DFT results

Formula & Space group & Theory & Remark & Result \\
\hline
chalcopyrite zinc silicon phosphide & - & r2SCAN meta-GGA & - & cell volume V (Z = 4) 302.4 Å³ \\
rock-salt yttrium bismuthide & Fm-3m & DFT (PBEsol) & - & volume of the conventional unit cell 242.8 Å³; number of formula units Z 4 \\
CsLiCuAgBr4 & C2 & r2SCAN meta-GGA & - & cell volume 520.6 Å³; number of formula units Z 2 \\
rock-salt magnesium selenide & Fm-3m & r2SCAN meta-GGA & - & unit cell volume (8 atoms) 163.2 Å³ \\
Ga4AlSb2As3 & R3m & PET-OMat-S (machine-learned potential) & - & conventional cell volume (hexagonal axes) 790.6 Å³; number of formula units Z 3 \\
magnesium metagermanate (MgGeO$_3$) & R32 & DFT (PBEsol) & - & unit cell volume (hexagonal axes, Z = 6) 291.0 Å³; volume per atom 9.699 Å³ \\
SrCu2O2 & I41/amd & MACE-MPA-0 (machine-learned potential) & - & conventional cell volume 301.5 Å³; number of atoms in the cell 20 \\
AlMn$_2$Y$_2$Sb & Amm2 & DFT (PBEsol) & - & unit cell volume (12 atoms) 244.1 Å³; volume per atom 20.34 Å³ \\
Pb2SbAuTe5 & P3m1 & DFT (PBEsol) & - & volume of the unit cell 267.4 Å³; number of atoms in the cell 9; volume per atom 29.71 Å³ \\
Nb8Fe & I4/mmm & r2SCAN meta-GGA & - & conventional cell volume 307.5 Å³; number of formula units Z 2 \\
Pb$_2$Cd$_2$PAs$_3$ & C2 & WC & - & conventional cell volume 466.5 Å³; number of formula units Z 2 \\
ThSiSe & I4/mmm & DFT (PBEsol) & - & unit cell volume (12 atoms) 273.3 Å³ \\
Pt$_2$TiZrSi$_2$ & R3m & LAK & - & cell volume (hexagonal axes, 18 atoms) 328.8 Å³ \\
ZrCoGe2 & P4/nmm & SCAN+rVV10 & - & unit cell volume 125.3 Å³; number of formula units Z 2; volume per atom 15.66 Å³ \\
Ba2SrMg & P4/mmm & DFT (PBEsol) & - & volume of the conventional unit cell (4 atoms) 191.3 Å³ \\
TiSiCSn & P3m1 & PET-OMat-S (machine-learned potential) & - & unit cell volume 71.76 Å³; number of atoms in the cell 4; volume per atom 17.94 Å³ \\
AgCu$_2$Mg$_6$ & Immm & r2SCAN meta-GGA & - & volume of the conventional unit cell 671.4 Å³; number of atoms in the cell 36 \\
ZrHf$_3$N$_4$ & Pm-3m & PET-MAD-S 1.6 (machine-learned potential) & - & unit cell volume 94.05 Å³; number of formula units Z 1; volume per atom 11.76 Å³ \\
InAl$_4$P$_3$Sb$_2$ & Imm2 & DFT (PBEsol) & - & cell volume V 493.2 Å³; number of atoms in the cell 20 \\
GeB$_2$O$_5$ & C2 & r2SCAN meta-GGA & - & unit cell volume 320.0 Å³; number of formula units Z 4 \\
MnCoNbSi2 & I-4m2 & SOGGA & not the ground state & volume of the conventional unit cell (Z = 2) 128.2 Å³ \\
GaYN$_2$ & P-4m2 & DFT-LDA & - & cell volume V 56.23 Å³; number of formula units Z 1 \\
Al$_5$N$_2$PSbAs & Cm & r2SCAN meta-GGA & - & unit cell volume (20 atoms) 333.9 Å³; volume per atom 16.70 Å³ \\
TiMo$_3$S$_5$Se$_3$ & P3m1 & PBE+D3(BJ) & - & volume of the conventional unit cell (Z = 1) 220.0 Å³ \\
Rb2HgCl4 & I4/mmm & r2SCAN meta-GGA & - & conventional cell volume (14 atoms) 459.2 Å³ \\
BaPuO$_4$(OH)·H$_2$O & P-1 & r2SCAN+U & - & volume of the unit cell 284.9 Å³; number of formula units Z 2 \\
SnGaRaH & P3m1 & r2SCAN+rVV10 & - & volume of the unit cell (4 atoms) 101.1 Å³ \\
VTaN$_2$ & Pmm2 & DFT (PBE) & - & unit cell volume 39.29 Å³; number of formula units Z 1 \\
VInCaF$_6$ & P312 & r2SCAN+U & - & volume of the conventional unit cell (Z = 1) 159.6 Å³; volume per atom 17.73 Å³ \\
ScNi & Pm-3m & r2SCAN meta-GGA & - & cell volume 31.18 Å³; number of formula units Z 1 \\
Cr$_3$TiO$_6$ & R3 & PET-OMat-S (machine-learned potential) & - & volume of the unit cell (hexagonal axes, 30 atoms) 316.2 Å³; volume per atom 10.54 Å³ \\
Sn$_3$Na & Pm-3m & DFT (PBEsol) & - & cell volume (Z = 1) 102.5 Å³; volume per atom 25.62 Å³ \\